First-principles data

monoclinic Ag3SiCl2F6 (C2/m, monoclinic) / r²SCAN / plasma frequency 1.10 eV / vF,rms 1.56 ×10⁵ m/s / ρλ 67.8 ×10⁻¹⁶ Ω m² / ħω_p,min 0.73 eV / largest principal value of ωp 1.48 eV / electrical resistivity times electron mean free path (ρ·λ) for transport along the best axis 40.2 ×10⁻¹⁶ Ω m²
orthorhombic Sc3FeC3 (Cmcm, orthorhombic) / r²SCAN / plasma frequency 2.25 eV / vF,rms 2.57 ×10⁵ m/s / ρλ 27.1 ×10⁻¹⁶ Ω m² / ħω_p,min 1.56 eV / largest principal value of ωp 2.65 eV / electrical resistivity times electron mean free path (ρ·λ) for transport along the best axis 19.2 ×10⁻¹⁶ Ω m²
BaPdPtGe2 (I-4m2) / r²SCAN / plasma frequency 4.61 eV / vF,rms 5.85 ×10⁵ m/s / ρλ 14.3 ×10⁻¹⁶ Ω m² / ħω_p,min 3.47 eV / largest principal value of ωp 5.08 eV / electrical resistivity times electron mean free path (ρ·λ) for transport along the best axis 11.2 ×10⁻¹⁶ Ω m²
tetragonal Sc3Ni4B4C3 (I4/mmm, tetragonal) / r²SCAN / plasma frequency 2.81 eV / vF,rms 3.98 ×10⁵ m/s / ρλ 25.6 ×10⁻¹⁶ Ω m² / ħω_p,min 2.44 eV / largest principal value of ωp 2.98 eV / electrical resistivity times electron mean free path (ρ·λ) for transport along the best axis 22.7 ×10⁻¹⁶ Ω m²
tetragonal LaRhAuAl2 (P4/nmm, tetragonal) / r²SCAN / plasma frequency 3.78 eV / vF,rms 4.58 ×10⁵ m/s / ρλ 17.9 ×10⁻¹⁶ Ω m² / ħω_p,min 3.15 eV / largest principal value of ωp 4.05 eV / electrical resistivity times electron mean free path (ρ·λ) for transport along the best axis 15.2 ×10⁻¹⁶ Ω m²
rhombohedral CaCo (R-3m, rhombohedral) / r²SCAN+rVV10 / plasma frequency 2.76 eV / vF,rms 3.76 ×10⁵ m/s / ρλ 27.7 ×10⁻¹⁶ Ω m² / ħω_p,min 0.37 eV / largest principal value of ωp 3.37 eV / electrical resistivity times electron mean free path (ρ·λ) for transport along the best axis 18.6 ×10⁻¹⁶ Ω m²
CrRu3P2 (Pmc21) / r²SCAN / plasma frequency 1.52 eV / vF,rms 1.43 ×10⁵ m/s / ρλ 32.8 ×10⁻¹⁶ Ω m² / ħω_p,min 1.19 eV / largest principal value of ωp 1.68 eV / electrical resistivity times electron mean free path (ρ·λ) for transport along the best axis 27.8 ×10⁻¹⁶ Ω m²
monoclinic MgSnN (C2/m, monoclinic) / r²SCAN+rVV10 / plasma frequency 5.00 eV / vF,rms 9.98 ×10⁵ m/s / ρλ 20.2 ×10⁻¹⁶ Ω m² / ħω_p,min 1.75 eV / largest principal value of ωp 6.00 eV / electrical resistivity times electron mean free path (ρ·λ) for transport along the best axis 14.1 ×10⁻¹⁶ Ω m²
tetragonal Fe4Ir (I4/m, tetragonal) / r²SCAN / plasma frequency 4.74 eV / vF,rms 4.98 ×10⁵ m/s / ρλ 12.6 ×10⁻¹⁶ Ω m² / ħω_p,min 4.70 eV / largest principal value of ωp 4.80 eV / electrical resistivity times electron mean free path (ρ·λ) for transport along the best axis 11.3 ×10⁻¹⁶ Ω m²
tetragonal Mg2AgGe (P4/mmm, tetragonal) / r²SCAN / plasma frequency 8.11 eV / vF,rms 12.9 ×10⁵ m/s / ρλ 10.2 ×10⁻¹⁶ Ω m² / ħω_p,min 6.82 eV / largest principal value of ωp 8.69 eV / electrical resistivity times electron mean free path (ρ·λ) for transport along the best axis 9.09 ×10⁻¹⁶ Ω m²
trigonal Pt2SnSe3 (P-3m1, trigonal) / r²SCAN / plasma frequency 3.67 eV / vF,rms 4.73 ×10⁵ m/s / ρλ 19.2 ×10⁻¹⁶ Ω m² / ħω_p,min 3.21 eV / largest principal value of ωp 3.88 eV / electrical resistivity times electron mean free path (ρ·λ) for transport along the best axis 17.5 ×10⁻¹⁶ Ω m²
monoclinic Tl2CaPaS4 (P2/m, monoclinic) / r²SCAN+rVV10 / plasma frequency 1.17 eV / vF,rms 2.60 ×10⁵ m/s / ρλ 111 ×10⁻¹⁶ Ω m² / ħω_p,min 0.08 eV / largest principal value of ωp 1.91 eV / electrical resistivity times electron mean free path (ρ·λ) for transport along the best axis 47.2 ×10⁻¹⁶ Ω m²
cubic NbVWMo (F-43m, cubic) / r²SCAN / plasma frequency 7.50 eV / vF,rms 6.57 ×10⁵ m/s / ρλ 6.55 ×10⁻¹⁶ Ω m²
Ca2PtIn8 (P4/mmm) / r²SCAN / plasma frequency 5.11 eV / vF,rms 8.33 ×10⁵ m/s / ρλ 16.7 ×10⁻¹⁶ Ω m² / ħω_p,min 4.32 eV / largest principal value of ωp 5.46 eV / electrical resistivity times electron mean free path (ρ·λ) for transport along the best axis 15.2 ×10⁻¹⁶ Ω m²
cubic Y2MgAl (Fm-3m, cubic) / r²SCAN / plasma frequency 3.07 eV / vF,rms 4.04 ×10⁵ m/s / ρλ 21.8 ×10⁻¹⁶ Ω m²
rhombohedral LaNi2Cu (R3m, rhombohedral) / r²SCAN / plasma frequency 4.15 eV / vF,rms 4.13 ×10⁵ m/s / ρλ 12.1 ×10⁻¹⁶ Ω m² / ħω_p,min 3.06 eV / largest principal value of ωp 4.60 eV / electrical resistivity times electron mean free path (ρ·λ) for transport along the best axis 9.86 ×10⁻¹⁶ Ω m²
orthorhombic LiMnH3 (Pmmn, orthorhombic) / r²SCAN / plasma frequency 2.00 eV / vF,rms 2.63 ×10⁵ m/s / ρλ 40.2 ×10⁻¹⁶ Ω m² / ħω_p,min 1.00 eV / largest principal value of ωp 2.71 eV / electrical resistivity times electron mean free path (ρ·λ) for transport along the best axis 24.9 ×10⁻¹⁶ Ω m²
orthorhombic BaPd4As2 (Cmmm, orthorhombic) / r²SCAN / plasma frequency 4.15 eV / vF,rms 4.93 ×10⁵ m/s / ρλ 14.8 ×10⁻¹⁶ Ω m² / ħω_p,min 3.33 eV / largest principal value of ωp 4.80 eV / electrical resistivity times electron mean free path (ρ·λ) for transport along the best axis 12.0 ×10⁻¹⁶ Ω m²
BaAg2Au3 (Cmcm) / r²SCAN / plasma frequency 3.78 eV / vF,rms 6.20 ×10⁵ m/s / ρλ 23.1 ×10⁻¹⁶ Ω m² / ħω_p,min 3.25 eV / largest principal value of ωp 4.42 eV / electrical resistivity times electron mean free path (ρ·λ) for transport along the best axis 18.6 ×10⁻¹⁶ Ω m²
tetragonal NiRh5Zn4 (P4/mmm, tetragonal) / r²SCAN / plasma frequency 5.94 eV / vF,rms 5.86 ×10⁵ m/s / ρλ 8.90 ×10⁻¹⁶ Ω m² / ħω_p,min 4.80 eV / largest principal value of ωp 6.44 eV / electrical resistivity times electron mean free path (ρ·λ) for transport along the best axis 7.29 ×10⁻¹⁶ Ω m²
orthorhombic La4SiN2 (Cmcm, orthorhombic) / r²SCAN / plasma frequency 2.37 eV / vF,rms 3.09 ×10⁵ m/s / ρλ 28.6 ×10⁻¹⁶ Ω m² / ħω_p,min 1.68 eV / largest principal value of ωp 3.24 eV / electrical resistivity times electron mean free path (ρ·λ) for transport along the best axis 16.5 ×10⁻¹⁶ Ω m²
hexagonal NbCrGe (P-62m, hexagonal) / r²SCAN / plasma frequency 1.95 eV / vF,rms 1.61 ×10⁵ m/s / ρλ 27.6 ×10⁻¹⁶ Ω m² / ħω_p,min 1.62 eV / largest principal value of ωp 2.48 eV / electrical resistivity times electron mean free path (ρ·λ) for transport along the best axis 18.3 ×10⁻¹⁶ Ω m²
monoclinic Ca3CuAg3 (C2/m, monoclinic) / r²SCAN / plasma frequency 4.03 eV / vF,rms 5.58 ×10⁵ m/s / ρλ 18.6 ×10⁻¹⁶ Ω m² / ħω_p,min 3.41 eV / largest principal value of ωp 4.74 eV / electrical resistivity times electron mean free path (ρ·λ) for transport along the best axis 15.5 ×10⁻¹⁶ Ω m²
rhombohedral NiAgSn6 (R-3, rhombohedral) / r²SCAN / plasma frequency 5.40 eV / vF,rms 7.99 ×10⁵ m/s / ρλ 14.6 ×10⁻¹⁶ Ω m² / ħω_p,min 5.12 eV / largest principal value of ωp 5.92 eV / electrical resistivity times electron mean free path (ρ·λ) for transport along the best axis 12.1 ×10⁻¹⁶ Ω m²